Simulation summary

ScS in P63/mmc, (10-11) surface, ending in S over Sc and S and, on the other side, ending in Sc over S by r2SCAN => mean surface excess energy per unit area 1.06 J m-2, azimuthally averaged mean surface stress (tensile > 0) 0.9 N/m
Li₄NbO₄(121) surface in I4/m, top layer Li, then 2 O and, on the other side, top layer 2 O, then Li₂Nb by r2SCAN => mean surface excess energy per unit area 0.91 J m-2, azimuthally averaged mean surface stress (tensile > 0) 0.0 N/m
TaH₂(100) surface in Fm3̄m, top layer 2 H, then Ta and, on the other side, top layer Ta, then 2 H by r2SCAN => mean surface excess energy per unit area 2.10 J m-2, azimuthally averaged mean surface stress (tensile > 0) 1.9 N/m
BaCa₁₄Mg(011) surface in Amm2, top layer 4 Ca, then BaCa₃ and, on the other side, top layer Ca₃Mg, then 4 Ca by r2SCAN => mean surface excess energy per unit area 0.50 J m-2, azimuthally averaged mean surface stress (tensile > 0) 0.0 N/m
Cr₃Co(110) surface in Pm3̄n, top layer half a layer of Cr, then Cr and Co by r2SCAN => mean surface excess energy per unit area 2.65 J m-2, azimuthally averaged mean surface stress (tensile > 0) -0.5 N/m
Ta₆C₃N(0001) surface in R3, top layer half a layer of C, then N and, on the other side, top layer half a layer of C, then 3 Ta, C and C by r2SCAN => mean surface excess energy per unit area 3.21 J m-2, azimuthally averaged mean surface stress (tensile > 0) -0.2 N/m
AgCuCdSiSe4 in I-4, (001) surface, ending in Ag (out of AgCu) over 2 Se and, on the other side, ending in Cu (out of AgCu) over 2 Se by r2SCAN => mean surface excess energy per unit area 0.26 J m-2, azimuthally averaged mean surface stress (tensile > 0) 0.2 N/m
Mg₂CrIr₅B₂(001) surface in P4/mbm, top layer Mg₀.₅CrB₀.₅ (out of Mg₂CrB₂), then 5 Ir and, on the other side, top layer Mg₁.₅B₁.₅ (out of Mg₂CrB₂), then 5 Ir by r2SCAN => mean surface excess energy per unit area 2.78 J m-2, azimuthally averaged mean surface stress (tensile > 0) 2.2 N/m
CaIn2SnO6 in R3, (11-20) surface, ending in O over O and O and, on the other side, ending in O over O, O and CaIn2Sn by r2SCAN => mean surface excess energy per unit area 1.35 J m-2, occupied surface-state energy relative to the VBM 0.38 eV, azimuthally averaged mean surface stress (tensile > 0) 2.0 N/m
Ag₂TiO₃(110) surface in C2/c, top layer Ag, then O and, on the other side, top layer Ag, then O and TiO by r2SCAN => mean surface excess energy per unit area 0.73 J m-2, occupied surface-state energy relative to the VBM 0.34 eV, azimuthally averaged mean surface stress (tensile > 0) -0.2 N/m
LaFe₄Al₈(100) surface in I4/mmm, top layer Al, then Al and 4 Fe and, on the other side, top layer LaAl₄, then Al by r2SCAN => mean surface excess energy per unit area 1.52 J m-2, azimuthally averaged mean surface stress (tensile > 0) 1.3 N/m
Cr₃AlB₄(010) surface in Pmmm, top layer CrAlB₂, then Cr₂B₂ and, on the other side, top layer Cr₂B₂, then CrAlB₂ by r2SCAN => mean surface excess energy per unit area 3.14 J m-2, azimuthally averaged mean surface stress (tensile > 0) 3.2 N/m